At the r2SCAN+rVV10 level, a (210) slab of orthopyroxene LiInGe2O6 shows a surface energy γ of 1.07 J/m2.
According to r2SCAN+rVV10, a (131) slab of LaSn2 [Cmmm] has a surface energy γ of 0.87 J/m2.
According to DFT (r2SCAN), a (001) slab of β′-molybdic anhydride [P21/c] has a surface energy γ of 0.29 J/m2.
According to DFT (r2SCAN), a (001) slab of PrCuSb2 [P4/nmm] (top layer a half layer of Sb, then Pr) has a surface energy γ of 0.81 J/m2.